Computed values

DFT (HSE06) run on tetragonal VSbO₄ (I4₁md), start: HSE06 finished: energy gap Eg of the HSE06 starting point for one-shot GW = 1.79 eV